First-principles data

Formula; Symmetry; observed; Functional; Result
ZrO(SO4); Pnma; -; r2SCAN shifted to the HSE06 gap; "refractive index at long wavelengths 1.66; electronic permittivity 2.76; refractive index at 589 nm 1.68; birefringence at long wavelengths 0.075; birefringence at 589 nm 0.083; Abbe number 40"
potassium zirconium sulfide (K2ZrS3); Cmcm; -; r2SCAN+rVV10 shifted to the HSE06 gap; "refractive index at long wavelengths 2.11; electronic permittivity 4.47; refractive index at 589 nm 2.26; birefringence at long wavelengths 0.145; birefringence at 589 nm 0.271; onset of direct absorption at 1 per μm 2.56 eV"
rubidium calcium fluoride (Rb3CaF6); P-1; -; r2SCAN shifted to the HSE06 gap; "refractive index at long wavelengths 1.51; electronic permittivity 2.29; refractive index at 589 nm 1.62; birefringence at long wavelengths 0.311; birefringence at 589 nm 0.565; onset of direct absorption at 1 per μm 2.62 eV"
KNa2ZrF8; P2/m; -; r2SCAN shifted to the HSE06 gap; "refractive index at long wavelengths 1.44; electronic permittivity 2.06; refractive index at 589 nm 1.46; birefringence at long wavelengths 0.156; birefringence at 589 nm 0.193; Abbe number 28"
La2GeAt2; P-3m1; -; r2SCAN+rVV10 shifted to the HSE06 gap; "refractive index at long wavelengths 3.38; electronic permittivity 11.4; refractive index at 589 nm 2.75; birefringence at long wavelengths 0.659; birefringence at 589 nm 0.349; onset of direct absorption at 1 per μm 0.74 eV"
hafnium titanium sulfide (HfTiS6); Pm; -; r2SCAN+rVV10 shifted to the HSE06 gap; "refractive index at long wavelengths 2.88; electronic permittivity 8.31; refractive index at 589 nm 3.24; birefringence at long wavelengths 0.308; birefringence at 589 nm 0.417; onset of direct absorption at 1 per μm 1.64 eV"
chalcopyrite ZnSiN2; -; ZnSiN2 (Pna21): refractive index = 2.18 (film, at 676.4 nm, in the basal plane, TM guided mode, assumed to be n_y); r2SCAN shifted to the HSE06 gap; "refractive index at long wavelengths 2.13; electronic permittivity 4.52; refractive index at 589 nm 2.17; birefringence at long wavelengths 0.024; birefringence at 589 nm 0.025; Abbe number 39"
K2NiF4-type ZrBa2S4; -; -; r2SCAN+rVV10 shifted to the HSE06 gap; "refractive index at long wavelengths 2.52; electronic permittivity 6.37; refractive index at 589 nm 2.79; birefringence at long wavelengths 0.030; birefringence at 589 nm 0.024; onset of direct absorption at 1 per μm 1.67 eV"
K2NpO2Br4; C2/m; -; r2SCAN+rVV10 shifted to the HSE06 gap; "refractive index at long wavelengths 1.80; electronic permittivity 3.24; refractive index at 589 nm 1.85; birefringence at long wavelengths 0.102; birefringence at 589 nm 0.152; Abbe number 18"
cobalt vanadium oxide (CoV3O8); P1; -; r2SCAN+U shifted to the HSE06 gap; "refractive index at long wavelengths 1.87; electronic permittivity 3.50; refractive index at 589 nm 2.06; birefringence at long wavelengths 0.034; birefringence at 589 nm 0.058; onset of direct absorption at 1 per μm 2.29 eV"
SrCmIO6; P-31c; -; r2SCAN shifted to the HSE06 gap; "refractive index at long wavelengths 1.83; electronic permittivity 3.37; refractive index at 589 nm 1.87; birefringence at long wavelengths 0.100; birefringence at 589 nm 0.109; Abbe number 38"
rubidium yttrium magnesium telluride (RbYMgTe3); Cmcm; -; r2SCAN+rVV10 shifted to the HSE06 gap; "refractive index at long wavelengths 2.42; electronic permittivity 5.87; refractive index at 589 nm 2.66; birefringence at long wavelengths 0.125; birefringence at 589 nm 0.234; onset of direct absorption at 1 per μm 2.55 eV"
calcium magnesium antimonide (CaMg2Sb2); P-3m1; -; r2SCAN+rVV10 shifted to the HSE06 gap; "refractive index at long wavelengths 3.04; electronic permittivity 9.23; refractive index at 589 nm 3.61; birefringence at long wavelengths 0.066; birefringence at 589 nm 0.144; onset of direct absorption at 1 per μm 2.48 eV"
Y7PdBr12; R-3; -; r2SCAN+rVV10 shifted to the HSE06 gap; "refractive index at long wavelengths 3.22; electronic permittivity 10.4; refractive index at 589 nm 1.83; birefringence at long wavelengths 0.646; birefringence at 589 nm 0.134; onset of direct absorption at 1 per μm 0.61 eV"
C14H26N4O8S; P1; -; r2SCAN+rVV10 shifted to the HSE06 gap; "refractive index at long wavelengths 1.58; electronic permittivity 2.49; refractive index at 589 nm 1.59; birefringence at long wavelengths 0.050; birefringence at 589 nm 0.054; Abbe number 62"
Mn(PF6)2; P-1; -; r2SCAN+U+rVV10 shifted to the HSE06 gap; "refractive index at long wavelengths 1.42; electronic permittivity 2.01; refractive index at 589 nm 1.42; birefringence at long wavelengths 0.002; birefringence at 589 nm 0.002; Abbe number 120"
sodium scandium indium selenide (Na2ScInSe4); P2/m; -; r2SCAN shifted to the HSE06 gap; "refractive index at long wavelengths 2.58; electronic permittivity 6.65; refractive index at 589 nm 2.92; birefringence at long wavelengths 0.232; birefringence at 589 nm 0.456; onset of direct absorption at 1 per μm 1.82 eV"
RbLiMnBr4; P21/m; -; r2SCAN+U+rVV10 shifted to the HSE06 gap; "refractive index at long wavelengths 1.75; electronic permittivity 3.06; refractive index at 589 nm 1.78; birefringence at long wavelengths 0.039; birefringence at 589 nm 0.042; Abbe number 33"
SrBr2·6H2O; P321; refractive index = 1.557 (single crystal, at 589 nm, in the basal plane); r2SCAN+rVV10 shifted to the HSE06 gap; "refractive index at long wavelengths 1.59; electronic permittivity 2.54; refractive index at 589 nm 1.61; birefringence at long wavelengths 0.053; birefringence at 589 nm 0.054; Abbe number 47"
BaV2O4(SeO3)2·H2O; P21/c; -; r2SCAN shifted to the HSE06 gap; "refractive index at long wavelengths 2.02; electronic permittivity 4.07; refractive index at 589 nm 2.13; birefringence at long wavelengths 0.178; birefringence at 589 nm 0.275; onset of direct absorption at 1 per μm 2.75 eV"
C8H8Cl2CoN2S2; C2/c; -; r2SCAN+rVV10 shifted to the HSE06 gap; "refractive index at long wavelengths 1.92; electronic permittivity 3.70; refractive index at 589 nm 2.01; birefringence at long wavelengths 0.458; birefringence at 589 nm 0.577; Abbe number 10"
cesium rhodium fluoride (CsRhF5); Imma; -; r2SCAN shifted to the HSE06 gap; "refractive index at long wavelengths 1.64; electronic permittivity 2.71; refractive index at 589 nm 1.69; birefringence at long wavelengths 0.007; birefringence at 589 nm 0.039; onset of direct absorption at 1 per μm 3.35 eV"
NaMn2Cl6; C2/m; -; r2SCAN+U shifted to the HSE06 gap; "refractive index at long wavelengths 2.69; electronic permittivity 7.22; refractive index at 589 nm 2.04; birefringence at long wavelengths 1.789; birefringence at 589 nm 0.572; onset of direct absorption at 1 per μm 0.63 eV"
iron indium chromium oxide (FeInCr2O8); C2/m; -; r2SCAN+U shifted to the HSE06 gap; "refractive index at long wavelengths 3.30; electronic permittivity 10.9; refractive index at 589 nm 1.43; birefringence at long wavelengths 1.026; birefringence at 589 nm 0.812; onset of direct absorption at 1 per μm 1.09 eV"
strontium calcium sulfide (Sr3CaS4); Cmmm; -; r2SCAN+rVV10 shifted to the HSE06 gap; "refractive index at long wavelengths 2.09; electronic permittivity 4.38; refractive index at 589 nm 2.17; birefringence at long wavelengths 0.001; birefringence at 589 nm 0.001; Abbe number 19"
strontium lead selenide (Sr4PbSe5); I4/m; -; r2SCAN shifted to the HSE06 gap + spin-orbit coupling; "refractive index at long wavelengths 2.51; electronic permittivity 6.30; refractive index at 589 nm 3.10; birefringence at long wavelengths 0.226; birefringence at 589 nm 1.209; onset of direct absorption at 1 per μm 2.26 eV"
C10H8N6Se2Zn; Cmce; -; r2SCAN+rVV10 shifted to the HSE06 gap; "refractive index at long wavelengths 1.87; electronic permittivity 3.51; refractive index at 589 nm 1.94; birefringence at long wavelengths 0.361; birefringence at 589 nm 0.411; Abbe number 18"
C7H6O4; P-1; -; r2SCAN+rVV10 shifted to the HSE06 gap; "refractive index at long wavelengths 1.81; electronic permittivity 3.26; refractive index at 589 nm 1.87; birefringence at long wavelengths 0.465; birefringence at 589 nm 0.534; Abbe number 15"
PaCs2SeI5; I4mm; -; r2SCAN+rVV10 shifted to the HSE06 gap; "refractive index at long wavelengths 2.05; electronic permittivity 4.21; refractive index at 589 nm 2.17; birefringence at long wavelengths 0.063; birefringence at 589 nm 0.076; onset of direct absorption at 1 per μm 2.84 eV"
magnesium aluminum telluride (MgAl2Te4); P-42m; -; r2SCAN+rVV10 shifted to the HSE06 gap; "refractive index at long wavelengths 2.56; electronic permittivity 6.54; refractive index at 589 nm 2.77; birefringence at long wavelengths 0.013; birefringence at 589 nm 0.023; onset of direct absorption at 1 per μm 2.50 eV"
Ag2GaSbSe4; I-4; -; r2SCAN+rVV10 shifted to the HSE06 gap; "refractive index at long wavelengths 3.04; electronic permittivity 9.25; refractive index at 589 nm 3.11; birefringence at long wavelengths 0.042; birefringence at 589 nm 0.266; onset of direct absorption at 1 per μm 1.76 eV"
Rb2LiYbF6; Fm-3m; -; r2SCAN shifted to the HSE06 gap; "refractive index at long wavelengths 1.41; electronic permittivity 1.99; refractive index at 589 nm 1.41; Abbe number 170; onset of direct absorption at 1 per μm 6.69 eV; calculated onset above band gap 0.04 eV"